## PdAu2Al6 (space group Immm)
r²SCAN results
CIELAB lightness L*: 84
CIE a*: 14
CIE b*: 50
C*: 52

## PdPt3Se8 (space group R-3m)
r2SCAN with spin–orbit coupling results
remark: The undoped crystal's own electrons and holes change the coefficient by 10 μV/K or more up to 10²⁰ per cm³ at 300 K, up to 10²⁰ at 600 K and up to 10²¹ at 900 K, and the second set's often at heavier doping and lower temperature too. Those values, of which some even have their sign reversed, hang on the overlap, and on giving electrons and holes the same relaxation time. r2SCAN can close a real gap. HSE06 gives these bands a gap of 0.06 eV
intrinsic thermopower at 300 K: -23 uV/K
intrinsic thermopower at 600 K: -33 uV/K
intrinsic thermopower at 900 K: -35 uV/K

## TaFeGa5 (space group P4/mmm)
PET-OMat-S (machine-learned potential) results
modulus of rigidity (Hill average): 54.36 GPa
VRH Young's modulus: 141.0 GPa
elastic modulus C11: 179.7 GPa
elastic modulus C12: 71.44 GPa
elastic modulus C13: 85.03 GPa
elastic modulus C33: 202.9 GPa

## Na5AgP6O18 (space group P1)
r2SCAN+rVV10 results
B0: 53 GPa